Calculated properties

According to r2SCAN, IrAlS (space group Pmn21) has a mean electron mass of 0.65 m_e.

According to r2SCAN, Sr3Pt2Sn7 (space group Cmmm, No. 65) has an electrons per atom (filled shells, Pt 5d) of 9.1, a band centre from the Fermi level (filled shells, Pt 5d) of -3.62 eV, an electrons per atom (filled shells, Sn 5s) of 1.6, a band centre from the Fermi level (filled shells, Sn 5s) of -7.26 eV, an electrons per atom (filled shells, Sn 5p) of 2.9 and a band centre from the Fermi level (filled shells, Sn 5p) of -2.74 eV.

According to r2SCAN+rVV10, amorphous W0.4Pb0.22Te0.38O2.18 (remark: a learned potential made the glass) has a harmonic heat capacity (500 K) of 0.348 J/(g K) and a harmonic heat capacity (600 K) of 0.360 J/(g K).

At the r2SCAN+U+rVV10 level, CrSbF10 (space group P2_1/c, No. 14) shows an elastic constant (C11) of 28.1 GPa, an elastic constant (C12) of 6.7 GPa, an elastic constant (C13) of 12.4 GPa, an elastic constant (C22) of 31.4 GPa, an elastic constant (C23) of 14.1 GPa and an elastic constant (C33) of 32.2 GPa.